CuMnAsO$_{4}$ [Cmcm]
functional: a learned potential, on a structure that the potential relaxed and DFT didn't
V$_{MLIP}$ (MLIP-relaxed geometry, not DFT-relaxed): 11.57 Å3/atom
MLIP formation energy (MLIP-relaxed structure, no DFT relaxation): -1.533 eV per atom
machine-learned force field energy above the hull of competing phases (MLFF-optimised geometry, not optimised by DFT): 11 meV per atom